phonons at Γ and the response to a field (r2SCAN) predicts that olivine Mg₂GeO₄ (temperature: 300, bands: hse06, carriers: electrons, doping: 19) has a static permittivity, as AMSET was given it of 7.5 and a polar phonon's effective energy of 75 meV. phonons at Γ and the response to a field (r2SCAN+rVV10) predicts that Ga₂InAsTe₃ (Cm) (temperature: 300, bands: hse06, carriers: holes, doping: 19) has a static permittivity, as AMSET was given it of 13.7 and a polar phonon's effective energy of 22 meV. phonons at Γ and the response to a field (r2SCAN) predicts that WTaKN₄ (I4̄) (temperature: 300, bands: hse06, carriers: holes, doping: 19) has a static permittivity, as AMSET was given it of 12.7 and a polar phonon's effective energy of 61 meV.